{"formula": "Lu2HfN2S2", "sg": "I4/mmm", "xc": "r2SCAN", "harmonic mean of the directional hole effective masses [mₑ]": 0.365}
{"formula": "HfZrMo₄O₁₆", "sg": "C2, monoclinic", "case": "-1% biaxial strain in the (001) plane", "xc": "PBEsol", "harmonic mean of the directional hole effective masses [mₑ]": 1.970, "median optical transition energy E_med [eV]": 6.397, "strain energy per atom [meV per atom]": 1.908, "avg. in-plane stress (+ = tension) [GPa]": -2.113}
{"formula": "LaIn₂BiSe₄", "sg": "P2/m, monoclinic", "xc": "LAK", "harmonic mean of the directional hole effective masses [mₑ]": 0.402, "median optical transition energy E_med [eV]": 3.394}
{"formula": "CdGaSbS", "sg": "R3m, rhombohedral", "xc": "OFR2", "remark": "doubtful: the gap is so narrow that the bands may be inverted", "harmonic mean of the directional hole effective masses [mₑ]": 0.093}
{"formula": "CaZnAsF", "sg": "P4/nmm", "xc": "r²SCAN+rVV10", "remark": "doubtful", "harmonic mean of the directional hole effective masses [mₑ]": 0.391}
{"formula": "PbHg₂ZnTe₄", "sg": "P4̄m2, tetragonal", "xc": "MS-B86bl", "remark": "doubtful: the gap is so narrow that the bands may be inverted", "harmonic mean of the directional hole effective masses [mₑ]": 0.219}
{"formula": "NaGaS₂", "sg": "I4/mcm, tetragonal", "xc": "PBEsol", "harmonic mean of the directional hole effective masses [mₑ]": 0.859, "modulus of rigidity (Hill average) [GPa]": 12.50, "Young's modulus (Voigt–Reuss–Hill average) [GPa]": 33.34, "stiffness matrix element C11 [GPa]": 61.63, "stiffness matrix element C12 [GPa]": 25.88, "stiffness matrix element C13 [GPa]": 6.76}
{"formula": "Zn₂HfSe₄", "sg": "I4̄2m, tetragonal", "xc": "MS1", "harmonic mean of the directional hole effective masses [mₑ]": 0.828}